Compound; Symmetry; Theory; Calculated band gap [eV]
orthorhombic LaO(IO3); No. 29; HSE06 hybrid DFT; 4.11